First-principles data

r²SCAN predicts that orthorhombic Li2CdGeF8 [Cmmm] has an enthalpy of formation of -2.8 eV atom⁻¹.
PBEsol predicts that a (010)-oriented film of ScHfAu4 (t_film ≈ 9 Å, surface ∥ parent {100}_tet, Ag replacing the outermost Au) has an average nearest-neighbor distance ⟨dNN⟩ of 2.749 Å, a vertical height h between the lowest and highest atoms of 7.192 Å and a first-neighbor distance from a substitutional site to the film's host atoms of 2.808 Å.
r²SCAN gives Eu2GaO3F [P4/nmm] a product of resistivity and electron mean free path along the least favourable axis of 661 ×10⁻¹⁶ Ω m² and a degree of transport spin polarisation of 50 %.
PBEsol predicts that MgCd2ZnS4 [Pm] has a CBM effective mass of 0.17 mₑ.
r²SCAN predicts that orthorhombic ScSnF5 [Immm] has an n-type DOS effective mass of 1.7 mₑ, an electron effective density of states (Nc) at 300 K of 5.8e+19 cm^-3, an energy difference between the first and second conduction bands of 0.82 eV, a hole mass of 1.2 mₑ, a valence band DOS mass of 2.6 mₑ and a Nv at 300 K of 1e+20 cm^-3.
HSE06 gives a neutral nitrogen interstitial defect in cubic Ba2MgSbO6 [Fm-3m] (30-atom simulation cell, with respect to the elemental phases) (remark: doubtful: it includes the strain energy of another functional's geometry) an E_f of -1.4 eV.
r²SCAN+rVV10 gives orthorhombic Y4ZnTe3 [Cmmm] a compression modulus of 62 GPa.
r²SCAN+rVV10 predicts that hexagonal Nb2MoS4Se2 [P-6m2] has a ρ of 5.123 g/cc, an average nearest-neighbor distance ⟨dNN⟩ of 2.492 Å, a unit-cell parameter a of 3.329 Å, a cell length c of 19.18 Å and an average distance from the Nb site to its 6 nearest neighbors of 2.473 Å.
r²SCAN+rVV10 predicts that monoclinic Ni2PtS6 [C2/m] has a phonon band center of 260 1/cm, a Debye temperature from the mean phonon frequency of 499 K, a largest phonon band gap of 7 1/cm, a zero-point energy (ZPE) of 48.4 meV per atom and a heat capacity per unit mass at constant volume and 298 K of 0.386 J g⁻¹ K⁻¹.
r²SCAN predicts that tetragonal sodium tetrachloropalladate [P4/ncc] has a linear pressure coefficient of Eg of -56.4 meV/GPa, a calculated change in band gap per unit volumetric strain of 1.09 eV, a calculated volume deformation potential of the minimum direct band gap of 1.09 eV and an inverse volume compressibility of 19.3 GPa.
HSE06 predicts that monoclinic CuZn(OH)3Cl(010) surface [P21/m] (terminated by half a plane of H, with half a plane of O, half a plane of Cu, half a plane of O, half a plane of H and ZnOHCl beneath, from the bulk band edges) has a CBM depth below vacuum of 3.2 eV.
RPBE gives the (010) surface of Ta5WCrC5 [Cmmm] (remark: on the first side of (010), next to C and Ta) a dissociative adsorption barrier of gas-phase H2 (RPBE) of 0.62 eV, a RPBE energy of the H2 dissociation transition state relative to the gas-phase molecule and clean surface of 0.62 eV and an E_ads(dissociated H2, adjacent fragments, RPBE) of 0.42 eV.